{"compound": "Zr3CO4", "space_group": "P4_2/mmc, No. 131", "method": "r²SCAN+rVV10", "unit-cell volume (Z = 2) [Å³]": 207.8}
{"compound": "Zr8C3N2", "space_group": "R-3m, No. 166", "method": "r²SCAN", "unit-cell volume (hexagonal axes, Z = 3) [Å³]": 606.1}
{"compound": "VNbO4", "space_group": "P-42_1m, No. 113", "method": "PBE", "unit-cell volume (Z = 2) [Å³]": 133.4, "volume per atom [Å³]": 11.11}
{"compound": "zinc blende BeSe", "method": "rSCAN", "unit-cell volume (Z = 4) [Å³]": 137.1, "volume per atom [Å³]": 17.14}
{"compound": "SnSi3", "space_group": "R3m, No. 160", "method": "SevenNet-l3i5 (machine-learned potential)", "unit-cell volume (hexagonal axes) [Å³]": 287.4, "number of formula units Z": 3}
{"compound": "Tl2InTaS5", "space_group": "Cc, No. 9", "method": "r²SCAN", "unit-cell volume (Z = 4) [Å³]": 941.8}
{"compound": "monoclinic Cu2GeS3", "method": "PBE", "unit-cell volume (24 atoms) [Å³]": 464.3}
{"compound": "InWO2", "space_group": "R-3m, No. 166", "method": "r²SCAN", "unit-cell volume (hexagonal axes) [Å³]": 157.1, "number of formula units Z": 3, "volume per atom [Å³]": 13.09}
{"compound": "YPtZn3", "space_group": "P21/m", "method": "r²SCAN", "unit-cell volume (Z = 2) [Å³]": 174.5, "volume per atom [Å³]": 17.45}
{"compound": "Sc4AsSe4", "space_group": "C2/m, No. 12", "method": "r²SCAN", "unit-cell volume (Z = 2) [Å³]": 404.2, "volume per atom [Å³]": 22.46}
{"compound": "Li2Ba", "space_group": "Imma, No. 74", "method": "r²SCAN", "unit-cell volume (12 atoms) [Å³]": 445.2}
{"compound": "W24N47Cl", "space_group": "P1, No. 1", "method": "r²SCANh", "unit-cell volume (72 atoms) [Å³]": 1447, "volume per atom [Å³]": 20.10}